Calculated properties

With r2SCAN, we obtain for orthorhombic La-Y-Au compound La3Y2Au3 (Immm) an E above hull of 92 meV atom⁻¹, a cohesive energy Ec of 4.42 eV/atom, a DOS at EF of 0.85 per eV per atom, a Sommerfeld constant without mass enhancement of 16.00 mJ/(mol K²), a calculated density of 8.69 g/cm³ and a formation energy with SOC of -0.652 eV/atom. Calculations on vanadium aluminum carbide MAX phase (V2AlC) (P6_3/mmc) (uniaxial strain ε = -2% along [11-20]) with PBEsol+DMFT yield a Sommerfeld coefficient γ of 7.276 mJ/(mol K²). In experiments on unstrained V2AlC (MAX phase, P63/mmc), the Sommerfeld coefficient is 9.08 mJ/(mol K²) (low-temperature heat capacity). With r2SCAN, we obtain for tetragonal iron aluminum germanide (Fe2AlGe) (P4/mmm) an E above hull of 175 meV atom⁻¹, a cohesive energy Ec of 4.20 eV/atom, a DOS at EF of 0.73 per eV per atom, a Sommerfeld constant without mass enhancement of 6.88 mJ/(mol K²) and a calculated density of 7.16 g/cm³. With PBEsol+DMFT, we obtain for Nb8Rh (I4/mmm) a Sommerfeld coefficient γ of 20.412 mJ/(mol K²). With PBEsol+DMFT, we obtain for cubic chromium manganese silicide (CrMn2Si) (Fm-3m) a Sommerfeld coefficient γ of 10.796 mJ/(mol K²). With PBEsol+DMFT, we obtain for Hf2VN2 (C2/m) a Sommerfeld coefficient γ of 5.815 mJ/(mol K²). Calculations on CrNi2Ir (Pmm2) with r2SCAN yield an E above hull of 83 meV atom⁻¹, a cohesive energy Ec of 5.02 eV/atom, a DOS at EF of 0.91 per eV per atom, a Sommerfeld constant without mass enhancement of 8.52 mJ/(mol K²), a calculated density of 12.5 g/cm³ and a formation energy with SOC of -0.046 eV/atom. With r2SCAN, we obtain for Sc2Pt3Al9 (C2/c) an E above hull of 36 meV atom⁻¹, a cohesive energy Ec of 4.97 eV/atom, a DOS at EF of 0.26 per eV per atom, a Sommerfeld constant without mass enhancement of 8.5 mJ/(mol K²), a calculated density of 6.75 g/cm³ and a formation energy with SOC of -0.863 eV/atom. Calculations on monoclinic monocalcium aluminate (CaAl2O4) (P2_1/m) with r2SCAN, harmonic, at constant volume yield a Cv (r2SCAN, harmonic, T = 298 K) of 119.7 J/(mol K). Measurements on CaAl2O4 (P21/c) find a heat capacity of 120.8 J/(mol K) (298.15 K). Calculations on trigonal Ta-Mn-Mg compound Ta3Mn8Mg (P3m1) with PBEsol+DMFT yield a Sommerfeld coefficient γ of 47.28 mJ/(mol K²). With PBEsol, we obtain for α-rhombohedral boron (B) a third-law entropy at 298.15 K of 5.286 J/(mol K). In the lab, B (β-rhombohedral, R-3m) shows a standard entropy of 5.86 J/(mol K) (298 K). With r2SCAN+rVV10, we obtain for rhombohedral Bi2SeS2 (R-3m) a CV at 50 K of 55.0 J/(mol K), a CV at 100 K of 91.5 J/(mol K), a CV at 200 K of 114.0 J/(mol K), a CV at 298 K of 119.5 J/(mol K), a CV at 600 K of 123.5 J/(mol K) and a CV at 1000 K of 124.0 J/(mol K). Calculations on orthorhombic Ce-Pt-Al compound CePtAl (Pnma) with r2SCAN yield an E above hull of 0.0 meV atom⁻¹, a cohesive energy Ec of 5.53 eV/atom, a DOS at EF of 0.93 per eV per atom, a Sommerfeld constant without mass enhancement of 6.60 mJ/(mol K²), a calculated density of 9.57 g/cm³ and a formation energy with SOC of -1.105 eV/atom. Calculations on monoclinic Ti4CO5 (C2/m) with r2SCAN+U yield an E above hull of 53 meV atom⁻¹, a DOS at EF of 0.31 per eV per atom, a Sommerfeld constant without mass enhancement of 7.4 mJ/(mol K²) and a calculated density of 4.30 g/cm³. With r2SCAN, we obtain for monoclinic Ag-Au-In compound AgAu3In (P2_1/m) an E above hull of 40 meV atom⁻¹, a cohesive energy Ec of 3.22 eV/atom, a DOS at EF of 0.28 per eV per atom, a Sommerfeld constant without mass enhancement of 3.30 mJ/(mol K²), a calculated density of 14.8 g/cm³ and a formation energy with SOC of -0.110 eV/atom. Calculations on monoclinic Ce4C2IBr4 (C2/m) with r2SCAN+rVV10 yield an E above hull of 1 meV atom⁻¹, a cohesive energy Ec of 5.19 eV/atom, a DOS at EF of 0.15 per eV per atom, a Sommerfeld constant without mass enhancement of 4.0 mJ/(mol K²), a calculated density of 5.51 g/cm³ and a formation energy with SOC of -1.530 eV/atom.